At the PBEsol+SOC level, ZrFe4Au (F-43m) shows a total magnetic moment per formula unit of 8.14 μB.

According to r2SCAN, TiV3N4 (Pm-3m) has a total magnetic moment per formula unit of 0.00 μB.

According to r2SCAN, GdRh2 (Fd-3m) has a total magnetic moment per formula unit of 7.03 μB.

According to r2SCAN, Ca2Fe3O8 (P-1) has a total magnetic moment per formula unit of 0.00 μB.

At the r2SCAN level, ZrSnO4 (P2/c) shows a total magnetic moment per formula unit of 0.00 μB.

At the PBE+U level, V2O3F (Pc) shows a total magnetic moment per formula unit of 3.0 μB.

At the r2SCAN level, NiBeP (Pnma) shows a total magnetic moment per formula unit of 0.00 μB.

At the PBE+D3 level, Fe3Al2Si4 (Cmcm) shows a total magnetic moment per formula unit of 0.00 μB.